First-principles data

Task: estimate the r2SCAN result for CoNi5As [#123].
Answer: magnetic moment 0.00 μ_B/atom

Q: What does r2SCAN+U give for CdNiF5 [#15]?
A: The magnetic moment is 0.00 μ_B/atom.

Task: estimate the PBEsol result for Zn7CuO8 [#123] ((110) in-plane biaxial strain of -1%).
Answer: magnetic moment 0.03 μ_B/atom

Q: What does HSE06 give for Ca6ZrO8 [Fm-3m]?
A: The magnetic moment is 0.00 μ_B/atom.